DFT results

DFT-r2SCAN predicts that AgPtAsO6 in #163 has a per-atom electron population of the occupied Ag(4d) states of 9.3, an EF-referenced center of mass of the occupied Ag 4d partial DOS of -3.17 eV, a per-atom electron population of the occupied Pt(5d) states of 7.4, an EF-referenced center of mass of the occupied Pt 5d partial DOS of -4.41 eV, a per-atom electron population of the occupied As(4s) states of 0.7 and an EF-referenced center of mass of the occupied As 4s partial DOS of -9.83 eV.